DFT results

* hexagonal lanthana (space group #164), Zr incorporated on the La sublattice next to Si incorporated on the La sublattice: HSE pairing energy (positive = bound) for Si_{La}^{+} + Zr_{La}^{+} → (Si_{La}–Zr_{La})^{2+} 0.30 eV
* Cs3(NH3)4H3 (space group #220): r²SCAN shifted to the HSE06 gap zero-frequency electronic refractive index 1.65, high-frequency dielectric constant 2.72, refractive index at a wavelength of 589 nm 1.68, Abbe number Vd 30, energy at which direct absorption first reaches 1 per micrometre 5.23 eV, calculated onset energy in excess of the band gap Eg 0.00 eV
* Y4ZrIn5 (space group P4/mmm): r²SCAN shear modulus of elasticity 29.2 GPa, E 76.6 GPa, Poisson's ratio 0.31, density 6.70 g/cm3, modulus of hydrostatic compression 67.8 GPa, A^U 3.2
* copper gallium selenide (space group #156): r²SCAN mean Bader charge on copper atoms 0.42 e, mean Bader charge on gallium atoms 1.00 e, mean Bader charge on selenium atoms -0.71 e
* Pb3S2BrCl (space group Cm): r²SCAN mean clamped-ion dielectric constant 6.275, mean long-wavelength refractive index 2.505
* Ca2In (space group #189): r²SCAN+rVV10 (remark: doubtful) electronic DOS in a window of about ±0.2 eV centered on the Fermi energy 0.485 states/eV per atom
* Pd3Sn(110) (Pm-3m)/TiO2(112) (I41/amd): r²SCAN+rVV10 shortest distance across the interface 2.09 Å, interface dipole potential -1.10 eV
* Sr2LaMg (space group #99): r²SCAN number of 5d electrons per lanthanum atom in filled states 2.8, band center ε_5d − EF of occupied La states -0.89 eV, number of 4f electrons per lanthanum atom in filled states 0.1, band center ε_4f − EF of occupied La states -0.56 eV